First-principles data

We ran r2SCAN+SOC on electrons in Sn3As2Te2S4 (space group R-3m) (remark: The undoped crystal's own electrons and holes change the coefficient by 10 μV/K or more up to 10¹⁸ per cm³ at 300 K, up to 10¹⁹ at 600 K and up to 10²⁰ at 900 K, and the second set's often at heavier doping and lower temperature too. Those values, of which some even have their sign reversed, hang on the gap, and on giving electrons and holes the same relaxation time. r2SCAN usually makes a gap too narrow. HSE06 gives these bands a gap of 0.18 eV) and found that its Seebeck coefficient S at T = 600 K and doping concentration 1e+18 cm⁻³ is 88 uV/K, its Seebeck coefficient S at T = 600 K and doping concentration 1e+20 cm⁻³ is -137 uV/K and its Seebeck coefficient S at T = 600 K and doping concentration 1e+21 cm⁻³ is -74 uV/K.
We ran r2SCAN+SOC on mobile electrons in Ag2HgS3SnTe (space group Cm, No. 8) (remark: The undoped crystal's own electrons and holes change the coefficient by 10 μV/K or more up to 10¹⁸ per cm³ at 300 K, up to 10¹⁹ at 600 K and up to 10¹⁹ at 900 K, and the second set's often at heavier doping and lower temperature too. Those values hang on the gap, and on giving electrons and holes the same relaxation time. r2SCAN usually makes a gap too narrow. HSE06 gives these bands a gap of 0.66 eV) and found that its maximum power factor divided by relaxation time at 300 K is 0.94 ×10¹⁰ W/(m K² s), its maximum power factor divided by relaxation time at 600 K is 3.3 ×10¹⁰ W/(m K² s) and its maximum power factor divided by relaxation time at 900 K is 8.5 ×10¹⁰ W/(m K² s).
We ran BEEF-vdW on BiCaCd (space group I4/mmm, No. 139) and found that its atomic volume is 30.1 Å³ per atom.
We ran r2SCAN+rVV10 on strontium titanate (100) with a δ-NbN(100) overlayer and found that its minimum atom–atom distance between film and substrate is 2.08 Å and its interface dipole Δ is -0.63 eV.
When AgLaOSe (space group P4/nmm, No. 129) (300 K) is calculated with r2SCAN meta-GGA, the ω at 50% κ_ph accumulation is 118 1/cm and the ω at 90% κ_ph accumulation is 375 1/cm.
We ran r2SCAN meta-GGA on Lu3Ni6Si2 (space group Im-3m, No. 229) (remark: without LO-TO splitting) and found that its maximum zone-center phonon frequency (no LO-TO splitting) is 372 1/cm.
We ran r2SCAN meta-GGA on Al2BaO8Ti2 (space group P-3, No. 147) and found that its density of states effective mass for electrons is 24 m_0, its N_c at 300 K is 2.9e+21 cm⁻³, its E_CB2 − E_CB1 is 0.00 eV, its effective mass of holes is 5.0 m_0, its m_dh* is 11 m_0 and its effective DOS N_v (T = 300 K) is 8.9e+20 cm⁻³.
When O8PdS2 (space group C2/m, No. 12) is calculated with r2SCAN+rVV10, the energy above the ground-state hull is 0.0 meV/atom, the atomization energy per atom is 4.08 eV/atom and the theoretical density is 3.54 g/cm^3.
When a neutral Sc vacancy in Hf2N4ScZr (space group P2/m, No. 10) (simulation box of 32 atoms) is calculated with r2SCAN meta-GGA, the density of electronic states g(E) within roughly 0.4 eV on either side of the Fermi level is 0.242 states/eV per atom.
We ran r2SCAN+U+rVV10 on CaCl5MnNa (space group C2/c, No. 15) and found that its calculated VBM–CBM gap is 4.98 eV.
When C2Cs2O6Sr (space group R-3m, No. 166) is calculated with HSE06 hybrid DFT, the total magnetic moment per atom is 0.00 Bohr magnetons per atom.
When TbPtSb (space group F-43m) (at 600 K) is calculated with r2SCAN meta-GGA, the ω at 50% κ_ph accumulation is 51 1/cm and the ω at 90% κ_ph accumulation is 140 1/cm.
When C6Ge2Si5Sn3 (space group P3m1, No. 156) (-0.8% biaxial strain parallel to (0001)) is calculated with r2SCAN meta-GGA, the density of electronic states g(E) within roughly 0.4 eV on either side of the Fermi level is 0.134 states/eV per atom.
When NaLuTe2 (space group R-3m) is calculated with PET-MAD-S 1.6 (machine-learned potential), the modulus of rigidity (Hill average) is 21.05 GPa, the Hill-averaged Young's modulus is 52.16 GPa, the elastic stiffness coefficient c11 is 72.73 GPa, the elastic stiffness coefficient c12 is 18.42 GPa, the elastic stiffness coefficient c13 is 18.17 GPa and the elastic stiffness coefficient c33 is 49.59 GPa.
When ZrAgGe2 (space group P4/nmm) is calculated with DFT (PBEsol), the atomic volume is 17.5 Å³ per atom.
We ran HSE06 hybrid DFT on TlCuVCl5 (space group C2/c) and found that its maximum magnitude of the atomic-sphere moment μ(V) is 1.78 μ_B.
We ran r2SCAN+rVV10 shifted to the HSE06 gap on C19H12ClN3O (space group P-1, No. 2) and found that its optical absorption edge at 1 μm⁻¹ (direct transitions only) is 3.06 eV, its calculated onset energy in excess of the band gap E_g is 0.28 eV, its optical absorption edge at 10 μm⁻¹ (direct transitions only) is 3.12 eV, its direct-transition absorption coefficient α(589 nm) is 0.00 per μm and its ideal solar cell efficiency for a 0.5 μm thick absorber with direct absorption only is 3.5 %.
When C4Hf2TaV3 (space group P-3m1, No. 164) is calculated with DFT (PBEsol), the total magnetic moment per atom is 0.19 Bohr magnetons per atom.
We ran r2SCAN+rVV10 on Ba4InN (space group Cmcm, No. 63) and found that its Ba 5d PDOS at E_F (states/eV/Ba atom) is 0.49, its In 5s PDOS at E_F (states/eV/In atom) is 0.017, its In 5p PDOS at E_F (states/eV/In atom) is 1.24 and its N 2p PDOS at E_F (states/eV/N atom) is 0.12.
When Mg on Al's site in Rb2NaAl6F21 (space group C2) (site 4c at 0.19 0.72 0.31) is calculated with r2SCAN with HSE06 band edges (remark: further charges may be stable; By its imaginary polar vibration the perfect crystal would distort at 0 K, and these numbers are for the undistorted form), the ZPL energy for electron capture by the 0 charge state is 6.03 eV, the reorganisation energy λ for electron capture by a centre of charge 0 is 1.93 eV, the ⟨ħω⟩ (e⁻ capture, initial q = 0) is 42 meV, the HR factor S, lower limit (e⁻ capture, charge state 0) is 46.5, the classical ΔE_b for nonradiative electron capture at charge 0 is 2.17 eV and the luminescence band maximum for radiative capture of an electron by the defect with charge 0 is 4.10 eV.
When AgBr3Zn (space group C2/m, No. 12) is calculated with HSE06 hybrid DFT, the calculated smallest direct band-gap energy E_g,dir is 3.20 eV and the calculated band gap with SOC is 3.10 eV.
We ran r2SCAN+rVV10 on lead selenide (110) with a Ga2AsP(112) [zincblende (110)] overlayer and found that its work of interfacial separation is 0.398 J/m2, its minimum atom–atom distance between film and substrate is 2.50 Å and its interface dipole Δ is 0.581 eV.
When stannite CZGeS (space group I-42m, No. 121) is calculated with r2SCAN meta-GGA, the conduction band edge slope dE_c/dT at 300 K with fixed lattice parameters is -0.20 meV/K, the CBM ZPR (fixed lattice) is -46 meV and the conduction band edge shift at 300 K (fixed lattice) is -82 meV.
We ran r2SCAN+rVV10 on BrNPu (space group P4/nmm, No. 129) and found that its density of states effective mass for electrons is 2.5 m_0, its N_c at 300 K is 1e+20 cm⁻³, its splitting between the lowest CB and the next like-spin CB is 0.01 eV, its energy of the opposite-spin conduction band minimum above the CBM is 1.21 eV, its effective mass of holes is 5.0 m_0 and its m_dh* is 3.8 m_0.
When Li2CaMoCl8 (space group P-1) is calculated with r2SCAN+U+rVV10, the atomic volume is 23.9 Å³ per atom.
When HP3Si (space group R3, No. 146) is calculated with r2SCAN, of the electrons alone, at long wavelengths, the birefringence is 0.162 and the refractive index is 3.010.
When CuMoPt2 (space group Pmmm, No. 47) is calculated with r2SCAN meta-GGA, the Drude plasma frequency is 5.09 eV, the RMS Fermi velocity is 5.05 ×10⁵ m/s, the resistivity–mean free path product (ρλ) is 10.7 ×10⁻¹⁶ Ω m², the minimum plasma energy ħω_p is 3.82 eV, the maximum plasma frequency is 6.85 eV and the resistivity × MFP along the best axis is 6.33 ×10⁻¹⁶ Ω m².
When the (110) surface of MgB2C2 (space group Pnnm) (ending in B over C and B) is calculated with r2SCAN meta-GGA, the offset of occupied surface levels above the VB edge is 0.17 eV, the depth of empty surface states below the conduction band minimum is 1.12 eV and the directionally averaged tensile surface stress is 0.1 N/m.
We ran r2SCAN meta-GGA on B3Nb2 (space group Cmcm, No. 63) and found that its Re(ε) at 633 nm is -2.9 and its absorptive part ε_2 of the complex permittivity for 633 nm light is 19.
When Rh3Ni3Ru2Al8 (space group P4mm) is calculated with DFT (PBEsol), the incompressibility is 199 GPa.
We ran r2SCAN+rVV10 on a (210)-oriented FePZr surface (space group Pnma, No. 62) (spin-restricted) and found that its surface energy per unit area is 2.38 J/m2.
We ran r2SCAN+rVV10 on Cl6KP (space group F-43m, No. 216) and found that its electron effective mass is 0.55 m_0.